DFT results

monoclinic Hg2Ag3 in C2/m, no. 12 was studied in GGA-PBEsol, where its density of states within about 0.2 eV of the Fermi level equals 0.262 states/eV per atom.